tetragonal InAuSr<sub>2</sub> (P4/mmm) was studied in r²SCAN, where its energy width ΔE of the hyperbolic window equals 0.00 eV and its mean interband ε″ (800–2500 nm) equals 31. Within r²SCAN, orthorhombic Zn<sub>2</sub>Cu<sub>5</sub>Ni (Pbam) is found to have an energy width ΔE of the hyperbolic window of 0.00 eV and a mean interband ε″ (800–2500 nm) of 39. Y8CAs3Se4 (R-3m) was studied in r²SCAN, where its energy width ΔE of the hyperbolic window equals 0.00 eV and its mean interband ε″ (800–2500 nm) equals 3.6. Within r²SCAN, hexagonal In<sub>3</sub>Mg<sub>2</sub>Ba (P6<sub>3</sub>/mmc) is found to have an energy width ΔE of the hyperbolic window of 0.00 eV and a mean interband ε″ (800–2500 nm) of 46. Within r²SCAN, rhombohedral Pt<sub>2</sub>IrCoLa<sub>6</sub> (R3) is found to have an energy width ΔE of the hyperbolic window of 0.00 eV and a mean interband ε″ (800–2500 nm) of 38. Within r²SCAN, BaPd2H4 (I41/a) is found to have an energy width ΔE of the hyperbolic window of 0.00 eV and a mean interband ε″ (800–2500 nm) of 21. Within r²SCAN, monoclinic Ga<sub>2</sub>Ag<sub>3</sub>Ba (C2/m) is found to have an energy width ΔE of the hyperbolic window of 0.00 eV and a mean interband ε″ (800–2500 nm) of 44. Within r²SCAN, tetragonal Pt<sub>2</sub>SrSi<sub>2</sub> (P4/nmm) is found to have an energy width ΔE of the hyperbolic window of 0.00 eV and a mean interband ε″ (800–2500 nm) of 39.